Sc₃Ru₂Co (110) (P4/mmm), 8.9 Å thick by vdW-DF3-opt1 (remark: doubtful: it includes the strain energy of another functional's geometry) -> surface energy 2.1 J/m2
V8Ni (I4/mmm), (100) surface, no spin by r²SCAN -> surface energy 2.8 J/m2
potassium hexafluoromolybdate(III) (K₃MoF₆) (Fm3̄m), (331)-oriented surface by r2SCAN+U (remark: perhaps lowered by a distortion) -> surface energy 0.3 J/m2
SrTaN2 (R-3m), (10-17) surface by r²SCAN -> surface energy 0.9 J/m2
palladium diphosphide (PdP₂) (C2/c), (100)-oriented surface, P termination above Pd by r²SCAN -> surface energy 1.1 J/m2
K₂SnSe₃ (010) (P1̄) by r2SCAN+rVV10 -> surface energy 0.3 J/m2
CdBe₄Te₅ (1110) (I4̄m2), Te termination above CdBe₄Te₃ by r2SCAN+rVV10 -> surface energy 0.5 J/m2
CdFeO3 (Pnma), (100) surface by r²SCAN -> surface energy 0.9 J/m2
Li₄Ba₃Bi₄ (100) (Immm), Li₄Ba₃Bi₄ termination above Li₄Ba₃Bi₄ by r2SCAN+rVV10 -> surface energy 0.8 J/m2
Li₂Ta₃N₅ (102) (C2/m) by r²SCAN -> surface energy 1.2 J/m2
divanadium carbide (V₂C) (P3̄m1), (011̄3)-oriented surface by r²SCAN -> surface energy 3.0 J/m2
ordered MgTe₀.₇₅S₀.₂₅ (110) (Pmn2₁), MgS termination above MgTe by r2SCAN+rVV10 -> surface energy 0.5 J/m2